Simulation summary

Task: estimate the r2SCAN+D3(BJ) result for Al2STe2 [C2/m].
Answer: density 3.761 g/cm³, mean distance to the nearest neighbour 2.371 Å, lattice constant a 15.20 Å, lattice constant b 4.053 Å, lattice constant c 11.17 Å and β of the conventional cell 118.9 °

Q: What does r2SCAN give for rhombohedral PbK2Te3O12 [No. 166]?
A: The electron mass (in the ab plane) is 0.37 m_e and the electron mass (along c) is 0.36 m_e.

Task: estimate the r2SCAN+rVV10 result for cubic BiSb4S8 [No. 216].
Answer: nearest neighbours (Bi–S) 2.62 Å and nearest neighbours (Sb–S) 2.64 Å

Q: What does r2SCAN give for orthorhombic InRh3Mg2 [No. 65]?
A: The interband ε2 (0.5 eV) is 41, the interband ε2 (0.75 eV) is 23, the interband ε2 (1 eV) is 17, the interband ε2 (1.25 eV) is 14, the interband ε2 (1.5 eV) is 15 and the interband ε2 (2 eV) is 15.

Q: What does r2SCAN+U give for hexagonal Fe2CuKO4 [No. 187]?
A: The calculated Kane energy of the transition across the least direct gap is 0.13 eV, the calculated height of the onset of absorption above the band gap is 0.05 eV, the birefringence at 589 nm is 0.252 and the refractive index at 589 nm is 2.52.

Q: What does r2SCAN+rVV10 give for tetragonal Ba(OH)Br·2H2O [No. 129]?
A: The shear modulus is 14.1 GPa, the Young's modulus is 36.7 GPa, the Poisson ratio is 0.30, the density is 3.75 g/cm³, the hydrostatic bulk modulus is 29.4 GPa and the universal anisotropy index is 1.6.

Q: What does r2SCAN+rVV10 give for Pm-3m LaAlO3(110) on Ia-3 Lu2O3(110)?
A: The work of separation is 1.80 J/m², the shortest distance across is 2.16 Å and the interface dipole is 1.58 eV.

Q: What does r2SCAN give for trigonal BiIn5Ag2Ni2 [No. 156] (under an applied pressure of 1 GPa)?
A: The density of states within about 0.2 eV of the Fermi level is 0.452 states/eV per atom.

Q: What does r2SCAN give for tetragonal Al4V2Zr [No. 139]?
A: The interband ε2 (3 eV) is 13 and the interband ε2 (5 eV) is 12.

Task: estimate the SOGGA result for rhombohedral BiFrBr6 [No. 148].
Answer: lowest optical phonon at the zone centre (negative if imaginary) 18.31 cm⁻¹

Q: What does r2SCAN give for orthorhombic InTa7 [No. 65]?
A: The density of states within about 0.2 eV of the Fermi level is 0.752 states/eV per atom.

Task: estimate the HSE06 result for rhombohedral CaGeB2O6 [No. 148].
Answer: calculated least direct gap 6.94 eV

Q: What does PBEsol give for orthorhombic NbTi3LaN5 [No. 59]?
A: The volume is 11.1 Å³ per atom.

Task: estimate the r2SCAN result for the 119Sn Mössbauer spectrum of Sr2Cu4GaSn3 [P-4m2].
Answer: mean isomer shift against CaSnO3 or SnO2 1.87 mm/s

Task: estimate the DD-RSH-CAM result for Nb_Al in α-Al2O3.
Answer: zero phonon line (electron capture at charge +2) 5.67 eV, relaxation energy (electron capture at charge +2) 1.24 eV, mean phonon energy (electron capture at charge +2) 104 meV, lower bound on the Huang Rhys factor (electron capture at charge +2) 12.0, classical barrier to nonradiative capture (electron capture at charge +2) 3.94 eV and emission peak if radiative (electron capture at charge +2) 4.43 eV

Task: estimate the r2SCAN + spin-orbit coupling result for Co17Ni12 [I-43m].
Answer: orbital moments (spins along a, Ni) 0.048 μB